DFT results

With DFT-PBE, we obtain for MoWC$_2$ (No. 156) a unit-cell volume of 50.49 Å³ and a number of atoms in the cell of 4.
With PET-OMAD-S (machine-learned potential), we obtain for L12 Pt3Ag (Pm-3m) a unit-cell volume of 61.01 Å³, a number of atoms in the cell of 4 and a volume per atom of 15.25 Å³.
With r²SCAN+U, we obtain for Zn$_8$Fe$_2$O$_{11}$ (No. 3) a unit-cell volume of 245.7 Å³, a number of formula units Z of 1 and a volume per atom of 11.70 Å³.
Calculations on hafnium germanate (No. 47) with DFT (LDA) yield a unit-cell volume of 131.0 Å³ and a number of formula units Z of 2.
Calculations on FeBe4Al (F-43m) with DFT-r2SCAN yield a unit-cell volume (Z = 4) of 217.7 Å³ and a volume per atom of 9.070 Å³.
Calculations on Rb$_2$PdTe$_2$ (No. 71) with DFT (LDA) yield a unit-cell volume (Z = 2) of 323.9 Å³.
With EAM (force field), we obtain for AgCuAl (No. 156) a unit-cell volume (Z = 1) of 46.09 Å³.
With DFT-PBEsol, we obtain for CaNiCu4 (P-6m2) a unit-cell volume (Z = 1) of 84.66 Å³.
Calculations on tantalum digermanide (No. 70) with HSEsol yield a unit-cell volume (24 atoms) of 378.2 Å³.
With DFT-r2SCAN, we obtain for Al6N5As (P31m) a unit-cell volume of 142.8 Å³ and a number of atoms in the cell of 12.
Calculations on MoGe (No. 198) with DFT-r2SCAN yield a unit-cell volume (8 atoms) of 122.8 Å³ and a volume per atom of 15.35 Å³.
Calculations on CuGa$_2$AsTe$_2$ (No. 119) with PET-OMat-S (machine-learned potential) yield a unit-cell volume of 320.2 Å³ and a number of atoms in the cell of 12.
Calculations on TiS (P-6m2) with DFT (LDA) yield a unit-cell volume of 27.98 Å³ and a number of formula units Z of 1.
Calculations on In$_2$SSe$_2$ (No. 9) with PET-OMat-S (machine-learned potential) yield a unit-cell volume of 607.1 Å³ and a number of formula units Z of 4.
With DFT-r2SCAN, we obtain for Co$_3$Pt$_8$ (No. 12) a unit-cell volume of 316.1 Å³, a number of formula units Z of 2 and a volume per atom of 14.37 Å³.
Calculations on Ba2HgO3 (R-3m) with SCAN+rVV10 yield a unit-cell volume (hexagonal axes, Z = 3) of 402.6 Å³.
Calculations on Zr2TiN3 (Immm) with DFT-r2SCAN yield a unit-cell volume of 135.4 Å³, a number of atoms in the cell of 12 and a volume per atom of 11.28 Å³.
With r²SCAN+rVV10, we obtain for Al$_2$SiSe (No. 115) a unit-cell volume of 93.24 Å³ and a number of formula units Z of 1.
Calculations on strontium disilicide (No. 164) with PET-OMAD-S (machine-learned potential) yield a unit-cell volume of 67.77 Å³ and a number of atoms in the cell of 3.
Calculations on osbornite (titanium(III) nitride) with DFT-PBE yield a unit-cell volume of 76.71 Å³ and a number of formula units Z of 4.
Calculations on PbLaO$_2$Br (No. 107) with SCAN yield a unit-cell volume (10 atoms) of 218.9 Å³ and a volume per atom of 21.89 Å³.
With DFT-PBEsol, we obtain for BaCa3Ir2Ag2N2 (Fmmm) a unit-cell volume of 808.8 Å³ and a number of formula units Z of 4.
With PET-OMAD-S (machine-learned potential), we obtain for YScCTe (No. 186) a unit-cell volume (8 atoms) of 156.8 Å³.
Calculations on silicon(IV) oxide (No. 9) with WC yield a unit-cell volume (24 atoms) of 338.1 Å³.